Computed values

[r²SCAN+D3(BJ)] C5H11NO2 (space group No. 14), at 6 GPa: first-shell N bond distance (max.) = 1.017 angstrom, change in cell volume = -21.06 %